Simulation summary

ScPdAs [F-43m]; r²SCAN; volume of the conventional unit cell (Z = 4) 226.6 Å³
ScGa(PO4)2 [I-4m2]; r²SCAN; volume of the conventional unit cell 239.8 Å³; number of atoms in the cell 24